hexagonal perovskite Ta₄Ba₅O₁₅ by G0W0 from r2SCAN, with spin-orbit coupling where it matters, averaged at 300 K, over all directions => ⟨mh*⟩ (G₀W₀) 3.82 m₀
LiCaBi intermetallic [Pnma, no. 62] by G0W0 from r2SCAN, with spin-orbit coupling where it matters, averaged at 300 K, over all directions => ⟨mh*⟩ (G₀W₀) 0.202 m₀
ScSnSe3 [P-31m], start: r²SCAN, carriers: holes by G0W0 from r2SCAN, with spin-orbit coupling where it matters, averaged at 300 K, over all directions => ⟨mh*⟩ (G₀W₀) 1.20 m₀